First-principles data

Calculations on Na$_{3}$Cu$_{2}$Ni$_{3}$O$_{10}$ (space group C2/m, No. 12) with r2SCAN+U yield a volume of the unit cell (Z = 2) of 402.1 Å³ and a volume per atom of 11.17 Å³.